Q: What does LC-ωPBE give for argyrodite-type Ag₇AsS₆ (geometry: r2SCAN)?
A: The calculated band gap Eg is 6.29 eV.

Task: estimate the PBEsol result for PtMg₂Si [P6₃/mmc, #194].
Answer: calculated band gap Eg 0.00 eV

Measurements on I (Cmce) find a band gap of 1.3 eV.
Q: What does HSE06 with spin-orbit coupling give for orthorhombic iodine (after r2SCAN+rVV10 structural relaxation)?
A: The calculated band gap Eg is 1.43 eV.

Q: What does GW (G0W0@HSE06) give for In₂SrAs₂ [P6₃/mmc, #194] (start: HSE06)?
A: The calculated band gap Eg is 0.43 eV.

Q: What does HSEsol give for the (100) surface of Mg3Hf2TiN6 [C2/m] (19.8 Å film)?
A: The calculated band gap Eg is 1.87 eV.

Q: What does r²SCAN give for Rb2Cu3PdF12 [R-3m]?
A: The calculated band gap Eg is 1.26 eV.

Q: What does r2SCAN+rVV10 give for IrLi₂Sb [F4̄3m, #216]?
A: The calculated band gap Eg is 0.00 eV.

Task: estimate the r²SCAN result for Ga₅InN₄ [Cm, #8].
Answer: calculated band gap Eg 0.10 eV

Q: What does r2SCAN+rVV10 give for BiPtSr [Pnma, #62]?
A: The calculated band gap Eg is 0.00 eV.

Task: estimate the HSE06 result for NiPt₄Co₄ [I4/mmm, #139].
Answer: calculated band gap Eg 0.00 eV

Task: estimate the GW (G0W0@r2SCAN) result for W₂CaO₆ [C2/m, #12].
Answer: calculated band gap Eg 1.59 eV

Task: estimate the HSE06 result for HgCd₃S₂Se₂ [R3m, #160] (+2% (101̄0) biaxial strain).
Answer: calculated band gap Eg 0.98 eV